Calculated properties

Task: estimate the PET-OMAD-S (machine-learned potential) result for Zr4CN3 (space group Pmmm).
Answer: unit cell volume (Z = 1) 96.16 Å³

Q: What does DFT (PBEsol) give for LaRu4P12 (space group Im-3)?
A: The unit cell volume (Z = 2) is 517.6 Å³.